First-principles data

According to DFT (r2SCAN), HfMn₂ [R-3m] has a log moment slope with log volume of 2.35 and a hydrostatic bulk modulus of 66.5 GPa.